Simulation summary

## Fe6CoAl [P4/mmm]
r2SCAN results
crystal density: 7.43 g/cc
energy relative to competing phases: 24 meV per atom
cohesive energy E_c: 4.67 eV per atom
D(E_F): 0.40 per eV per atom

## C4H4CuN2O4Re [P21/c]
r2SCAN+rVV10 results
electric field gradient V_zz at Cu: -8.99 ×10²¹ V/m²
Cu quadrupolar asymmetry parameter η_Q: 0.86
unsigned quadrupole coupling constant (QCC) of Cu: 47.8 MHz
highest zero-field quadrupole resonance frequency of the Cu nuclei: 26.7 MHz
electric field gradient V_zz at Re: 6.97 ×10²¹ V/m²
Re quadrupolar asymmetry parameter η_Q: 0.74

## CaTeO3·H2O [P21/c]
r2SCAN+rVV10 results
energy above the convex hull: 0.0 meV per atom
cohesive energy E_c: 4.37 eV per atom
crystal density: 3.95 g/cc
E_form (SOC): -1.766 eV per atom

## LiPd2 [Fd-3m]
OFR2 results
theoretical band gap: 0.0 eV

## CeHf7O16 [P-1], electrons
r2SCAN with spin–orbit coupling results
remark: The electrons are so heavy that they may hop rather than move in bands, which the calculation assumes
thermopower at 600 K for a doping level of 1e+18 cm⁻³: -764 uV/K
thermopower at 600 K for a doping level of 1e+19 cm⁻³: -566 uV/K
thermopower at 600 K for a doping level of 1e+20 cm⁻³: -367 uV/K
thermopower at 600 K for a doping level of 1e+21 cm⁻³: -160 uV/K

## SrCuSbS3 [P21/m]
r2SCAN results
theoretical direct band gap with SOC: 0.99 eV

## Sr(OH)2 [Pnma], substitutional Ba impurity at the Sr site (Ba_Sr), optimal growth conditions for forming the defect
r2SCAN with HSE06 band edges results
E_f(q = 0, E_F = E_VBM): 0.40 eV

## Sn2Sb2Te5 [P-3m1]
r2SCAN+rVV10 results
average Sn Bader charge: 0.69 e
average Sb Bader charge: 0.59 e
average Te Bader charge: -0.51 e

## amorphous SiC:H (36 at.% Si, 43 at.% C and 21 at.% H, ρ = 2.476 g/cm³)
r2SCAN+rVV10 results
remark: a learned potential made the glass; this method failed its lab check; its conductivities tend to be low
Allen-Feldman thermal conductivity at 300 K: 1.14 W/m·K
thermal diffusivity a (T = 300 K): 0.569 mm²/s

## TlSr2AtO6 [R3]
r2SCAN shifted to the HSE06 gap results
theoretical absorption onset energy minus bandgap: 0.83 eV
threshold energy for direct absorption of 10 per micrometer: 2.55 eV
coefficient of direct absorption for 589 nm light: 0.00 per μm
ideal solar conversion efficiency of a 0.5 micron thick PV cell without phonon-assisted absorption: 7.5 %

## P63/mmc Hf(10-10) on C2/c Y2SiO5(20-1)
r2SCAN+rVV10 results
minimum atom–atom distance between film and substrate: 2.06 angstrom
dipole-induced potential shift at the interface: 1.41 eV

## Mg3PtAl3Ge2 [P-62m]
PET-OMAD-S (machine-learned potential) results
shear modulus (VRH average): 42.72 GPa
aggregate Young's modulus Y (VRH): 109.2 GPa
elastic constant C11: 136.5 GPa
elastic constant C12: 52.78 GPa
elastic constant C13: 56.73 GPa
elastic constant C33: 130.9 GPa

## Ba2CuAu3Ge4 [P-4m2]
r2SCAN results
width of the hyperbolic region: 0.00 eV
mean imaginary part of the interband dielectric function from 800 to 2500 nm: 27

## Nb6NiCu [Pm-3]
PBEsol results
K_0: 190 GPa

## EuAl3AmO7 [Cmm2]
r2SCAN results
net spin moment: 1.1 μB/atom

## La2MnO5 [P21/c]
r2SCAN+U results
O 2p PDOS per atom integrated over occupied states: 4.8
O 2p-band center vs. VBM (occupied states): -1.96 eV

## MgB2C6 [P21/c]
r2SCAN results
theoretical minimum direct band gap: 0.38 eV

## In2TeO6 [Pnnm], T = 600 K
r2SCAN results
median mean free path (MFP) of heat-conducting phonons: 37 nm
median group velocity v_g of the heat carriers: 2.7 km/s
median relaxation time of heat-carrying phonons: 11 ps

## Se [R-3]
rVV10 results
minimum optical phonon frequency ω_min at the Γ point (imaginary modes negative): 79.91 cm^-1
average lattice thermal conductivity at 300 K: 1.259 W/m·K
κ_l,avg (300 K, no isotope scattering): 1.274 W/m·K
observed: Se (P3121): thermal conductivity = 2 W/(m K) (298 K)

## TaNi2B4 [Immm]
SevenNet-0 (machine-learned potential) results
atomic volume: 9 A^3/atom

## hexagonal WSi2 [P6222], -1.6% [1-100] uniaxial strain
mBJ results
remark: doubtful: the gap is so narrow that the bands may be crossed or inverted
theoretical band gap: 0.1 eV
observed: WSi2 (hexagonal, P6222): band gap = 0.4 eV (film, resistivity vs temperature)

## Y2O2Te [P-3m1]
LDA results
theoretical E_g^dir: 0.739 eV

## V4CrAl [P2/m]
r2SCAN results
V 3d partial density of states at the Fermi level per eV per V atom: 0.86
Cr 3d partial density of states at the Fermi level per eV per Cr atom: 0.49
Al 3p partial density of states at the Fermi level per eV per Al atom: 0.20

## Ti3RuO8 [Immm]
r2SCAN results
plasma frequency ω_p: 0.29 eV
rms electron group velocity at E_F: 1.07 ×10⁵ m/s
λ × ρ_0: 674 ×10⁻¹⁶ Ω m²
minimum unscreened plasma frequency: 0.26 eV
maximum Drude plasma frequency: 0.31 eV
electrical resistivity times electron mean free path (ρ·λ) for transport along the best axis: 571 ×10⁻¹⁶ Ω m²

## K4NaPa3Se8 [R-3m]
r2SCAN+rVV10 results
magnitude of m_s(Pa) with SOC: 1.02 μB
net μ_spin (SOC): 3.75 μB per formula unit

## Ti4SiN2 [Cmcm]
r2SCAN results
superconducting gap Δ: 0.090 meV
London magnetic penetration depth: 77 nm
coherence length: 480 nm
γ (with electron-phonon mass enhancement): 11 mJ/(K² mol of formula units)
N(E_F) for both spins: 0.50 per eV per atom
Drude plasma energy: 3.0 eV

## BaSrCdP2 [Cmc21]
r2SCAN results
remark: doubtful
electron effective mass: 0.22 mₑ

## TaCo4Ni15 [P4/mmm]
r2SCAN results
theoretical band gap: 0.0 eV

## Ti4CuAl [P4/mmm], (110) in-plane biaxial strain of -1.5%
LDA (VWN) results
theoretical band gap: 0.0 eV

## Hf2Ta2CN3 [R-3m]
r2SCAN results
G-modulus: 172 GPa
Young modulus: 432 GPa

## ZrPtAg [I4mm], keeping the TiPtAg lattice
LDA results
density of states within about 0.2 eV of the Fermi energy: 0.410 states/eV per atom
average v_F: 5.164 10⁵ m/s

## BiScIn2O6 [R3]
r2SCAN results
rms displacement of O along c at 298 K: 0.093 angstrom
√⟨u_⊥c²⟩ of O at 298 K: 0.082 angstrom